DFT results

Formula & Space group & Functional & Result \\
\hline
Zn2Cd2NaP3 & R-3m & r²SCAN & electron effective mass m_n* (density of states) 0.90 mₑ; CB effective density of states at room temperature 2.2e+19 cm⁻³; CB1–CB2 separation 0.68 eV; hole effective mass 0.61 mₑ; valence-band density-of-states effective mass 1.7 mₑ; VB effective density of states at room temperature 5.4e+19 cm⁻³ \\
Cr2CoRbO8 & P-1 & r²SCAN+U & electron effective mass m_n* (density of states) 7.6 mₑ; CB effective density of states at room temperature 5.2e+20 cm⁻³; CB1–CB2 separation 0.32 eV; hole effective mass 4.9 mₑ; valence-band density-of-states effective mass 12 mₑ; VB effective density of states at room temperature 1e+21 cm⁻³ \\
ZrSc3K3Se8 & R-3m & r²SCAN+rVV10 & electron effective mass m_n* (density of states) 0.86 mₑ; CB effective density of states at room temperature 2e+19 cm⁻³; CB1–CB2 separation 0.08 eV; hole effective mass 0.56 mₑ; valence-band density-of-states effective mass 1.4 mₑ; VB effective density of states at room temperature 4.2e+19 cm⁻³ \\
Sm2LaLi3Se6 & C2/m & r²SCAN & electron effective mass m_n* (density of states) 1.1 mₑ; CB effective density of states at room temperature 3.1e+19 cm⁻³; CB1–CB2 separation 0.40 eV; hole effective mass 0.83 mₑ; valence-band density-of-states effective mass 1.9 mₑ; VB effective density of states at room temperature 6.3e+19 cm⁻³ \\
PaBi2K2S6 & C2/m & r²SCAN+rVV10 & electron effective mass m_n* (density of states) 2.5 mₑ; CB effective density of states at room temperature 9.7e+19 cm⁻³; spacing of the two lowest conduction bands in the spin channel of the CBM 0.09 eV; spin splitting between the conduction band edges 0.03 eV; valence-band density-of-states effective mass 18 mₑ; VB effective density of states at room temperature 1.8e+21 cm⁻³ \\
CaLaCuSe3 & Cmcm & r²SCAN+rVV10 & electron effective mass m_n* (density of states) 1.1 mₑ; CB effective density of states at room temperature 2.9e+19 cm⁻³; CB1–CB2 separation 0.20 eV; hole effective mass 1.6 mₑ; valence-band density-of-states effective mass 2.2 mₑ; VB effective density of states at room temperature 8.4e+19 cm⁻³ \\
Rb2HoTmS4 & P2/m & r²SCAN+rVV10 & electron effective mass m_n* (density of states) 1.2 mₑ; CB effective density of states at room temperature 3.5e+19 cm⁻³; CB1–CB2 separation 0.00 eV; hole effective mass 0.87 mₑ; valence-band density-of-states effective mass 1.7 mₑ; VB effective density of states at room temperature 5.7e+19 cm⁻³ \\
OsRhLi4O6 & C2 & r²SCAN & electron effective mass m_n* (density of states) 7.0 mₑ; CB effective density of states at room temperature 4.6e+20 cm⁻³; spacing of the two lowest conduction bands in the spin channel of the CBM 0.20 eV; hole effective mass 13 mₑ; valence-band density-of-states effective mass 8.6 mₑ; VB effective density of states at room temperature 6.4e+20 cm⁻³ \\